Simulation summary

Calculations on Ge₃NbSn₂Th₃ (space group P6₃/mcm) with r²SCAN yield a ρ_calc of 9.41 g cm⁻³, an E_hull (compound itself excluded from the hull) of 44 meV atom⁻¹, a cohesive energy (E_coh) of 5.38 eV/atom and a total density of states (TDOS) at EF of 0.28 per eV per atom.

Calculations on rhombohedral vanadium(III) iodide (space group R-3) with r²SCAN+rVV10 yield a ρ_calc of 5.23 g cm⁻³ and a cohesive energy (E_coh) of 3.02 eV/atom. In the lab, it shows a density of 5140 kg/m³, or 5.14 g/cm³ (hexagonal).